Q: What does r2SCAN give for Cu2BiO4 [No. 88] (remark: doubtful)?
A: The cell volume (28 atoms) is 323.7 Å³ and the volume per atom is 11.56 Å³.

Task: estimate the WC result for Cs3Ag3As2 [R-3m].
Answer: volume of the conventional unit cell (hexagonal axes) 754.1 Å³ and number of atoms in the cell 24

Task: estimate the BEEF-vdW result for Ta2WN3 [No. 8].
Answer: unit cell volume 129.3 Å³ and number of formula units Z 2

Q: What does r2SCAN give for zinc tetraphosphide [No. 92]?
A: The volume of the conventional unit cell is 366.4 Å³, the number of atoms in the cell is 20 and the volume per atom is 18.32 Å³.

Task: estimate the r2SCAN result for Cr3Si-type V3Ni.
Answer: cell volume (Z = 2) 99.96 Å³

Q: What does HSE06 give for LuO2 [P-1]?
A: The unit cell volume is 114.8 Å³ and the number of atoms in the cell is 9.

Q: What does HSE06 give for K2NaInBr4 [P2/m]?
A: The volume of the unit cell is 279.4 Å³ and the number of formula units Z is 1.

Task: estimate the PBE result for Nb6SiB2 [No. 189].
Answer: unit cell volume (Z = 1) 134.8 Å³